Calculated properties

MACE-MPA-0 (machine-learned potential) predicts that Ga3AlN2P2 (space group Cm) has a unit cell volume of 251.3 Å³, a number of formula units Z of 2 and a volume per atom of 15.71 Å³.
r2SCAN gives ordered ZnGe₀.₅Si₀.₅N₂ (space group P2₁, No. 4) a volume of the conventional unit cell (16 atoms) of 172.6 Å³.